| Crystal | Symmetry | Functional | Upper limit of the r2SCAN phonon spectrum [cm-1] | r2SCAN frequency of the softest primitive-cell-doubling mode (negative when imaginary) [cm-1] | Upper-to-lower edge frequency ratio of the lowest phonon band gap (r2SCAN, 1 if no gap) |
|---|---|---|---|---|---|
| Ca1 Hf5 O11 | No. 63 | r2SCAN, harmonic | 861 | 22 | 1 |